DFT results

r²SCAN run on Be4PtLi (No. 216) finished: energy above hull = 0.0 meV/atom, cohesive energy = 4.19 eV/atom, states at Fermi level = 0.29 per eV per atom, unenhanced Sommerfeld coefficient = 4.14 mJ/(mol K²), density = 6.99 g/cm³, formation energy with spin-orbit coupling = -0.449 eV/atom
r²SCAN run on In4Au4Sr3 (No. 71) finished: energy above hull = 0.0 meV/atom, cohesive energy = 3.30 eV/atom, states at Fermi level = 0.36 per eV per atom, unenhanced Sommerfeld coefficient = 9.2 mJ/(mol K²), density = 8.93 g/cm³, formation energy with spin-orbit coupling = -0.708 eV/atom
r²SCAN+rVV10 run on ThCe2K3S6 (No. 12) finished: energy above hull = 22 meV/atom, cohesive energy = 5.10 eV/atom, states at Fermi level = 0.60 per eV per atom, unenhanced Sommerfeld coefficient = 16.9 mJ/(mol K²), density = 4.12 g/cm³, formation energy with spin-orbit coupling = -2.075 eV/atom
r²SCAN run on AgCu2Zr2 (No. 127) finished: energy above hull = 44 meV/atom, cohesive energy = 4.52 eV/atom, states at Fermi level = 0.94 per eV per atom, unenhanced Sommerfeld coefficient = 11.05 mJ/(mol K²), density = 8.00 g/cm³
r²SCAN run on NiPdAl2 (P4/mmm) finished: energy above hull = 63 meV/atom, cohesive energy = 4.72 eV/atom, states at Fermi level = 0.35 per eV per atom, unenhanced Sommerfeld coefficient = 3.32 mJ/(mol K²), density = 6.96 g/cm³
r²SCAN run on SnAg3Ca3 (No. 12) finished: energy above hull = 97 meV/atom, cohesive energy = 2.95 eV/atom, states at Fermi level = 0.47 per eV per atom, unenhanced Sommerfeld coefficient = 7.84 mJ/(mol K²), density = 5.03 g/cm³, formation energy with spin-orbit coupling = -0.366 eV/atom
r²SCAN run on Sn6AuAg (No. 148) finished: energy above hull = 133 meV/atom, cohesive energy = 3.13 eV/atom, states at Fermi level = 0.44 per eV per atom, unenhanced Sommerfeld coefficient = 8.24 mJ/(mol K²), density = 8.29 g/cm³, formation energy with spin-orbit coupling = 0.097 eV/atom
r²SCAN run on La4RhGa12 (Im-3m) finished: energy above hull = 97 meV/atom, cohesive energy = 3.88 eV/atom, states at Fermi level = 0.37 per eV per atom, unenhanced Sommerfeld coefficient = 14.8 mJ/(mol K²), density = 7.10 g/cm³
r²SCAN run on Ga2Ni6La3 (No. 229) finished: energy above hull = 55 meV/atom, cohesive energy = 4.52 eV/atom, states at Fermi level = 0.64 per eV per atom, unenhanced Sommerfeld coefficient = 16.7 mJ/(mol K²), density = 8.06 g/cm³
r²SCAN run on Zn2PdMgBa (No. 44) finished: energy above hull = 73 meV/atom, cohesive energy = 2.51 eV/atom, states at Fermi level = 0.47 per eV per atom, unenhanced Sommerfeld coefficient = 5.50 mJ/(mol K²), density = 5.82 g/cm³
r²SCAN run on PtYSr2O6 (No. 14) finished: energy above hull = 0.0 meV/atom, cohesive energy = 5.53 eV/atom, states at Fermi level = 0.46 per eV per atom, unenhanced Sommerfeld coefficient = 10.9 mJ/(mol K²), density = 6.69 g/cm³, formation energy with spin-orbit coupling = -2.506 eV/atom
r²SCAN run on NbScSi (No. 139) finished: energy above hull = 27 meV/atom, cohesive energy = 5.71 eV/atom, states at Fermi level = 0.76 per eV per atom, unenhanced Sommerfeld coefficient = 5.40 mJ/(mol K²), density = 4.97 g/cm³
r²SCAN run on YSc2MgO (P4/mmm) finished: energy above hull = 35 meV/atom, cohesive energy = 4.64 eV/atom, states at Fermi level = 0.55 per eV per atom, unenhanced Sommerfeld coefficient = 6.55 mJ/(mol K²), density = 3.73 g/cm³
r²SCAN run on Bi2Ag4Sr (No. 166) finished: energy above hull = 61 meV/atom, cohesive energy = 2.80 eV/atom, states at Fermi level = 0.15 per eV per atom, unenhanced Sommerfeld coefficient = 2.45 mJ/(mol K²), density = 9.00 g/cm³, formation energy with spin-orbit coupling = -0.235 eV/atom
r²SCAN run on NiCoTiMg (No. 216) finished: energy above hull = 78 meV/atom, cohesive energy = 4.16 eV/atom, states at Fermi level = 0.42 per eV per atom, unenhanced Sommerfeld coefficient = 3.92 mJ/(mol K²), density = 5.90 g/cm³
r²SCAN run on Al4Ni2Fe (No. 166) finished: energy above hull = 19 meV/atom, cohesive energy = 4.56 eV/atom, states at Fermi level = 0.25 per eV per atom, unenhanced Sommerfeld coefficient = 4.06 mJ/(mol K²), density = 5.08 g/cm³
r²SCAN+rVV10 run on Bi2AgS4 (No. 227) finished: energy above hull = 101 meV/atom, cohesive energy = 3.19 eV/atom, states at Fermi level = 0.49 per eV per atom, unenhanced Sommerfeld coefficient = 8.05 mJ/(mol K²), density = 6.09 g/cm³, formation energy with spin-orbit coupling = -0.162 eV/atom
r²SCAN run on Zn4Rh3Mg (No. 123) finished: energy above hull = 6 meV/atom, cohesive energy = 3.44 eV/atom, states at Fermi level = 0.25 per eV per atom, unenhanced Sommerfeld coefficient = 4.72 mJ/(mol K²), density = 8.93 g/cm³
r²SCAN run on CrW2V (No. 123) finished: energy above hull = 86 meV/atom, cohesive energy = 6.01 eV/atom, states at Fermi level = 0.39 per eV per atom, unenhanced Sommerfeld coefficient = 3.64 mJ/(mol K²), density = 13.94 g/cm³, formation energy with spin-orbit coupling = 0.023 eV/atom
r²SCAN run on CuMnYGe2 (No. 119) finished: energy above hull = 16 meV/atom, cohesive energy = 4.35 eV/atom, states at Fermi level = 0.42 per eV per atom, unenhanced Sommerfeld coefficient = 4.95 mJ/(mol K²), density = 6.71 g/cm³
r²SCAN run on Fe7Mn (No. 139) finished: energy above hull = 59 meV/atom, cohesive energy = 4.43 eV/atom, states at Fermi level = 0.66 per eV per atom, unenhanced Sommerfeld coefficient = 12.40 mJ/(mol K²), density = 7.59 g/cm³
r²SCAN run on La6CO2N3 (C2/m) finished: energy above hull = 30 meV/atom, cohesive energy = 6.14 eV/atom, states at Fermi level = 0.18 per eV per atom, unenhanced Sommerfeld coefficient = 5.0 mJ/(mol K²), density = 6.87 g/cm³
r²SCAN run on Cr2Ni9Sb (P4/mmm) finished: energy above hull = 33 meV/atom, cohesive energy = 4.29 eV/atom, states at Fermi level = 0.84 per eV per atom, unenhanced Sommerfeld coefficient = 23.8 mJ/(mol K²), density = 9.06 g/cm³, formation energy with spin-orbit coupling = -0.009 eV/atom
r²SCAN+rVV10 run on MnBi3Tl4S8 (No. 166) finished: energy above hull = 35 meV/atom, cohesive energy = 3.35 eV/atom, states at Fermi level = 0.29 per eV per atom, unenhanced Sommerfeld coefficient = 10.9 mJ/(mol K²), density = 7.27 g/cm³, formation energy with spin-orbit coupling = -0.434 eV/atom
r²SCAN run on Tm5Ge3C (No. 193) finished: energy above hull = 1 meV/atom, states at Fermi level = 0.66 per eV per atom, unenhanced Sommerfeld coefficient = 14.04 mJ/(mol K²), density = 9.37 g/cm³
r²SCAN run on Ga3Pt4PdBa2 (No. 115) finished: energy above hull = 95 meV/atom, cohesive energy = 4.72 eV/atom, states at Fermi level = 0.42 per eV per atom, unenhanced Sommerfeld coefficient = 9.8 mJ/(mol K²), density = 10.9 g/cm³, formation energy with spin-orbit coupling = -0.747 eV/atom
r²SCAN run on Zn2AgSr (No. 31) finished: energy above hull = 54 meV/atom, cohesive energy = 2.12 eV/atom, states at Fermi level = 0.43 per eV per atom, unenhanced Sommerfeld coefficient = 4.08 mJ/(mol K²), density = 5.88 g/cm³
r²SCAN run on Zn2Ir4FeTi (No. 123) finished: energy above hull = 0.0 meV/atom, cohesive energy = 5.62 eV/atom, states at Fermi level = 0.18 per eV per atom, unenhanced Sommerfeld coefficient = 3.28 mJ/(mol K²), density = 15.15 g/cm³, formation energy with spin-orbit coupling = -0.506 eV/atom
r²SCAN run on NiSc (No. 63) finished: energy above hull = 27 meV/atom, cohesive energy = 4.78 eV/atom, states at Fermi level = 0.72 per eV per atom, unenhanced Sommerfeld coefficient = 3.42 mJ/(mol K²), density = 5.28 g/cm³
r²SCAN run on LaCuSb (P63/mmc) finished: energy above hull = 93 meV/atom, cohesive energy = 4.39 eV/atom, states at Fermi level = 0.10 per eV per atom, unenhanced Sommerfeld coefficient = 0.66 mJ/(mol K²), density = 7.22 g/cm³, formation energy with spin-orbit coupling = -0.931 eV/atom
r²SCAN run on GaPt2LaGe (No. 129) finished: energy above hull = 1 meV/atom, cohesive energy = 5.46 eV/atom, states at Fermi level = 0.54 per eV per atom, unenhanced Sommerfeld coefficient = 6.40 mJ/(mol K²), density = 11.45 g/cm³, formation energy with spin-orbit coupling = -1.044 eV/atom
r²SCAN run on Zn12Mg5Sr2 (No. 166) finished: energy above hull = 57 meV/atom, cohesive energy = 1.71 eV/atom, states at Fermi level = 0.33 per eV per atom, unenhanced Sommerfeld coefficient = 14.6 mJ/(mol K²), density = 5.05 g/cm³